compound & theory & remark & result \\
\hline
amorphous Si87Ca13 oxide & r²SCAN+rVV10 & a learned potential made the glass & harmonic heat capacity (500 K) 0.952 J/(g K); harmonic heat capacity (600 K) 1.01 J/(g K) \\
germanium-antimony-selenium glass (31 at.% Ge, 7 at.% Sb and 62 at.% Se) & r²SCAN+rVV10 & a learned potential made the glass & harmonic heat capacity (500 K) 0.306 J/(g K); harmonic heat capacity (600 K) 0.307 J/(g K) \\
germanium-silicon-tellurium-selenium glass (31 at.% Ge, 22 at.% Si, 30 at.% Te and 17 at.% Se) & r²SCAN+rVV10 & a learned potential made the glass & harmonic heat capacity (100 K) 0.198 J/(g K); harmonic heat capacity (150 K) 0.240 J/(g K); harmonic heat capacity (200 K) 0.264 J/(g K); harmonic heat capacity (250 K) 0.278 J/(g K); harmonic heat capacity (300 K) 0.287 J/(g K); harmonic heat capacity (400 K) 0.296 J/(g K) \\
amorphous Al68Mg32 oxynitride with 17% N & r²SCAN+rVV10 & a learned potential made the glass & harmonic heat capacity (100 K) 0.243 J/(g K); harmonic heat capacity (150 K) 0.425 J/(g K); harmonic heat capacity (200 K) 0.584 J/(g K); harmonic heat capacity (250 K) 0.713 J/(g K); harmonic heat capacity (300 K) 0.814 J/(g K); harmonic heat capacity (400 K) 0.951 J/(g K) \\
germanium-arsenic-sulfur glass (21 at.% Ge, 20 at.% As and 59 at.% S) & r²SCAN+rVV10 & a learned potential made the glass & harmonic heat capacity (100 K) 0.267 J/(g K); harmonic heat capacity (150 K) 0.350 J/(g K); harmonic heat capacity (200 K) 0.402 J/(g K); harmonic heat capacity (250 K) 0.433 J/(g K); harmonic heat capacity (300 K) 0.453 J/(g K); harmonic heat capacity (400 K) 0.475 J/(g K) \\
Ta-Al-Ga-O glass (cation ratio Ta:Al:Ga = 69:26:5) & r²SCAN+rVV10 & a learned potential made the glass & harmonic heat capacity (500 K) 0.405 J/(g K); harmonic heat capacity (600 K) 0.422 J/(g K) \\
glassy iron-silicon-boron (79 at.% Fe, 7 at.% Si and 14 at.% B) & r2SCAN meta-GGA & a learned potential made the glass & harmonic heat capacity (100 K) 0.236 J/(g K); harmonic heat capacity (150 K) 0.336 J/(g K); harmonic heat capacity (200 K) 0.395 J/(g K); harmonic heat capacity (250 K) 0.431 J/(g K); harmonic heat capacity (300 K) 0.455 J/(g K); harmonic heat capacity (400 K) 0.482 J/(g K) \\
Ta-Ge-Te-O glass (cation ratio Ta:Ge:Te = 71:5:24) & r²SCAN+rVV10 & a learned potential made the glass & harmonic heat capacity (100 K) 0.138 J/(g K); harmonic heat capacity (150 K) 0.199 J/(g K); harmonic heat capacity (200 K) 0.247 J/(g K); harmonic heat capacity (250 K) 0.284 J/(g K); harmonic heat capacity (300 K) 0.311 J/(g K); harmonic heat capacity (400 K) 0.347 J/(g K) \\
C:H glass (10 at.% H, ρ = 2.588 g/cm³) & r²SCAN+rVV10 & a learned potential made the glass & harmonic heat capacity (500 K) 1.30 J/(g K); harmonic heat capacity (600 K) 1.49 J/(g K) \\
Si$_{20.5}$Al$_{18.1}$O$_{47.9}$N$_{13.5}$ glass & r²SCAN+rVV10 & a learned potential made the glass & harmonic heat capacity (100 K) 0.227 J/(g K); harmonic heat capacity (150 K) 0.389 J/(g K); harmonic heat capacity (200 K) 0.531 J/(g K); harmonic heat capacity (250 K) 0.650 J/(g K); harmonic heat capacity (300 K) 0.749 J/(g K); harmonic heat capacity (400 K) 0.893 J/(g K) \\
amorphous Si51Ca49 oxide & r²SCAN+rVV10 & a learned potential made the glass & harmonic heat capacity (100 K) 0.294 J/(g K); harmonic heat capacity (150 K) 0.449 J/(g K); harmonic heat capacity (200 K) 0.567 J/(g K); harmonic heat capacity (250 K) 0.659 J/(g K); harmonic heat capacity (300 K) 0.731 J/(g K); harmonic heat capacity (400 K) 0.836 J/(g K) \\
germanium-phosphorus-tellurium glass (39 at.% Ge, 5 at.% P and 56 at.% Te) & r²SCAN+rVV10 & a learned potential made the glass & harmonic heat capacity (500 K) 0.243 J/(g K); harmonic heat capacity (600 K) 0.244 J/(g K) \\
germanium-silicon-tellurium-selenium glass (17 at.% Ge, 14 at.% Si, 12 at.% Te and 57 at.% Se) & r²SCAN+rVV10 & a learned potential made the glass & harmonic heat capacity (500 K) 0.316 J/(g K); harmonic heat capacity (600 K) 0.319 J/(g K) \\
boron-carbon glass (52 at.% B and 48 at.% C, ρ = 2.981 g/cm³) & r²SCAN+rVV10 & a learned potential made the glass; the glass is under strong stress & harmonic heat capacity (500 K) 1.45 J/(g K); harmonic heat capacity (600 K) 1.62 J/(g K) \\
Al$_{27.4}$Ca$_{8}$B$_{6.7}$O$_{54.9}$N$_{2.9}$ glass & r²SCAN+rVV10 & a learned potential made the glass & harmonic heat capacity (500 K) 0.998 J/(g K); harmonic heat capacity (600 K) 1.05 J/(g K) \\
La-doped HfO$_{2}$ glass (12 cation % La) & r²SCAN+rVV10 & a learned potential made the glass & harmonic heat capacity (100 K) 0.120 J/(g K); harmonic heat capacity (150 K) 0.176 J/(g K); harmonic heat capacity (200 K) 0.219 J/(g K); harmonic heat capacity (250 K) 0.252 J/(g K); harmonic heat capacity (300 K) 0.275 J/(g K); harmonic heat capacity (400 K) 0.305 J/(g K) \\
Al$_{29}$Hf$_{7.4}$La$_{6.9}$O$_{32.9}$N$_{23.8}$ glass & r²SCAN+rVV10 & a learned potential made the glass & harmonic heat capacity (500 K) 0.546 J/(g K); harmonic heat capacity (600 K) 0.570 J/(g K) \\
Y-Hf-Ti-O glass (cation ratio Y:Hf:Ti = 54:34:12) & r²SCAN+rVV10 & a learned potential made the glass & harmonic heat capacity (100 K) 0.156 J/(g K); harmonic heat capacity (150 K) 0.237 J/(g K); harmonic heat capacity (200 K) 0.298 J/(g K); harmonic heat capacity (250 K) 0.342 J/(g K); harmonic heat capacity (300 K) 0.373 J/(g K); harmonic heat capacity (400 K) 0.412 J/(g K) \\
Zn-Ga-O glass (cation ratio Zn:Ga = 60:40) & r²SCAN+rVV10 & a learned potential made the glass & harmonic heat capacity (500 K) 0.574 J/(g K); harmonic heat capacity (600 K) 0.591 J/(g K) \\
amorphous Zr56Ti44 oxide & r²SCAN+rVV10 & a learned potential made the glass & harmonic heat capacity (500 K) 0.636 J/(g K); harmonic heat capacity (600 K) 0.659 J/(g K) \\
amorphous Ta53Bi47 oxide & r²SCAN+rVV10 & a learned potential made the glass & harmonic heat capacity (100 K) 0.130 J/(g K); harmonic heat capacity (150 K) 0.178 J/(g K); harmonic heat capacity (200 K) 0.215 J/(g K); harmonic heat capacity (250 K) 0.241 J/(g K); harmonic heat capacity (300 K) 0.261 J/(g K); harmonic heat capacity (400 K) 0.286 J/(g K) \\
amorphous Hf90Ge5Te5 oxide & r²SCAN+rVV10 & a learned potential made the glass & harmonic heat capacity (100 K) 0.118 J/(g K); harmonic heat capacity (150 K) 0.175 J/(g K); harmonic heat capacity (200 K) 0.220 J/(g K); harmonic heat capacity (250 K) 0.254 J/(g K); harmonic heat capacity (300 K) 0.279 J/(g K); harmonic heat capacity (400 K) 0.311 J/(g K) \\
germanium-antimony-selenium-sulfur glass (20 at.% Ge, 22 at.% Sb, 43 at.% Se and 15 at.% S) & r²SCAN+rVV10 & a learned potential made the glass & harmonic heat capacity (500 K) 0.305 J/(g K); harmonic heat capacity (600 K) 0.307 J/(g K) \\
ITZO glass (In:Sn:Zn = 54:25:21) & r²SCAN+rVV10 & a learned potential made the glass & harmonic heat capacity (100 K) 0.171 J/(g K); harmonic heat capacity (150 K) 0.249 J/(g K); harmonic heat capacity (200 K) 0.308 J/(g K); harmonic heat capacity (250 K) 0.350 J/(g K); harmonic heat capacity (300 K) 0.381 J/(g K); harmonic heat capacity (400 K) 0.419 J/(g K) \\